First-principles data

1. PtAg (space group P4/mmm, #123): DFT-PBEsol mean linear thermal expansion coefficient at 300 K 11.71 10⁻⁶/K, mean Grüneisen parameter at 300 K 2.562, heat capacity at constant pressure at 300 K 50.62 J/(mol K), entropy at 298.15 K 81.66 J/(mol K)
2. cubic KSbF6, temperature: 300: self-consistent phonons (a learned potential corrected by r²SCAN, on DFT's structure as the potential relaxed it when warm) vibrational free energy at 300 K by SCPH in a potential corrected to r2SCAN 2.2 meV per atom, vibrational entropy at 300 K by SCPH in a potential corrected to r2SCAN 231.2 J/(mol K), anharmonicity σ, without zero-point motion, at 300 K by SCPH in a potential corrected to r2SCAN 0.32
3. Li2AgAsSe4 (space group I-42m): a learned potential, harmonic, at constant volume, on a structure that the potential relaxed and DFT didn't harmonic heat capacity at 298 K by a learned potential 180.8 J/(mol K)
4. Be2TiScGe2 (space group P63/mmc, #194), element: Ge: a learned potential, harmonic, at constant volume, on a structure that the potential relaxed and DFT didn't harmonic heat capacity at 298 K by a learned potential 123.6 J/(mol K)
5. chalcopyrite ZnSnAs2 (space group I-42d): DFT-PBEsol lowest optical phonon at the zone centre (negative if imaginary) 58.50 cm⁻¹, mean linear thermal expansion coefficient at 300 K 5.609 10⁻⁶/K, mean Grüneisen parameter at 300 K 0.659, heat capacity at constant pressure at 300 K 94.80 J/(mol K), entropy at 298.15 K 147.40 J/(mol K); vs experiment: heat capacity 96.4 J/(mol K), standard entropy 163.7 J/(mol K)
6. Heusler InAg2Ho: PBEsol, harmonic ratio of the lowest phonon gap's upper edge to its lower (1 if there is no gap) by PBEsol 1, zero-point energy by PBEsol 17.9 meV per atom, vibrational entropy at 298 K by PBEsol 185.6 J/(mol K)
7. Li2VO8P2 (space group P21/c, #14): harmonic phonons (r²SCAN+U, with PBEsol+U's Born charges) vibrational entropy at 298 K by r2SCAN+U 202 J/(mol K), lowest phonon among the waves that double the cell (negative if imaginary) by r2SCAN+U 39 cm⁻¹, ratio of the lowest phonon gap's upper edge to its lower (1 if there is no gap) by r2SCAN+U 1.01, highest phonon at Γ without the LO shift by r2SCAN+U 1206 cm⁻¹, most imaginary phonon (negative, or 0 if there is none) by r2SCAN+U 0 cm⁻¹, lowest optical phonon at Γ (negative if imaginary) by r2SCAN+U 63 cm⁻¹
8. Pb3Zr5P (space group P63/mcm, #193): a learned potential, quasi-harmonic to first order, at constant pressure, on a structure that the potential relaxed and DFT didn't heat capacity at constant pressure at 300 K by a learned potential 215.1 J/(mol K)
9. wurtzite ZnO (space group P63mc, #186): DFT-PBEsol lowest optical phonon at the zone centre (negative if imaginary) 87.53 cm⁻¹, mean linear thermal expansion coefficient at 300 K 3.253 10⁻⁶/K, mean Grüneisen parameter at 300 K 0.506, heat capacity at constant pressure at 300 K 40.24 J/(mol K), entropy at 298.15 K 45.24 J/(mol K); vs experiment: linear thermal expansion coefficient 4 10⁻⁶/K (zincite), Grüneisen parameter 0.806 (wurtzite, single crystal, 293 K, ultrasonic pulse), heat capacity 40.2 J/(mol K) (wurtzite, 298 K), standard entropy 43.9 J/(mol K) (zincite, 298 K)
10. In2PSb (space group P-4m2, #115): DFT-PBEsol lowest optical phonon at the zone centre (negative if imaginary) 43.39 cm⁻¹, mean linear thermal expansion coefficient at 300 K 5.042 10⁻⁶/K, mean Grüneisen parameter at 300 K 0.604, heat capacity at constant pressure at 300 K 94.40 J/(mol K), entropy at 298.15 K 155.08 J/(mol K)
11. chalcopyrite GaCuSe2: PET-OMAD-S (machine-learned potential) lowest optical phonon at the zone centre (negative if imaginary) 60.09 cm⁻¹, mean linear thermal expansion coefficient at 300 K 8.129 10⁻⁶/K, mean Grüneisen parameter at 300 K 0.892, heat capacity at constant pressure at 300 K 95.24 J/(mol K), entropy at 298.15 K 147.56 J/(mol K); vs experiment: linear thermal expansion coefficient 5 10⁻⁶/K (chalcopyrite, along c)
12. pyrite-type RuS2 (space group Pa-3, #205): DFT-PBEsol lowest optical phonon at the zone centre (negative if imaginary) 178.7 cm⁻¹, mean linear thermal expansion coefficient at 300 K 5.949 10⁻⁶/K, mean Grüneisen parameter at 300 K 1.495, heat capacity at constant pressure at 300 K 62.19 J/(mol K), entropy at 298.15 K 55.77 J/(mol K); vs experiment: heat capacity 62.2 J/(mol K) (pyrite type, 298 K), standard entropy 54.4 J/(mol K) (pyrite type, 298 K)
13. CdCuCsTe2 (space group I-4m2, #119), element: Cu: r²SCAN+rVV10, harmonic ratio of the lowest phonon gap's upper edge to its lower (1 if there is no gap) by r2SCAN 1.27, zero-point energy by r2SCAN 14.5 meV per atom, vibrational entropy at 298 K by r2SCAN 269.5 J/(mol K), mean frequency of Cu's vibrations by r2SCAN 51 cm⁻¹, mean force constant of Cu by r2SCAN with dispersion forces 11 N/m
14. BiBaLi (space group P63/mmc, #194): PET-OMAD-S (machine-learned potential) lowest optical phonon at the zone centre (negative if imaginary) 54.68 cm⁻¹, mean linear thermal expansion coefficient at 300 K 11.29 10⁻⁶/K, thermal expansion coefficient across the c axis at 300 K 26.98 10⁻⁶/K, thermal expansion coefficient along the c axis at 300 K -20.10 10⁻⁶/K, mean Grüneisen parameter at 300 K 0.732, heat capacity at constant pressure at 300 K 71.43 J/(mol K)
15. TlGaPAs (space group R3m): PET-OMAD-S (machine-learned potential) entropy at 298.15 K 144.24 J/(mol K)
16. cubic AlLiK2F6 (space group Fm-3m, #225): PBEsol, quasi-harmonic to first order, at constant pressure heat capacity at constant pressure at 300 K by PBEsol 226 J/(mol K)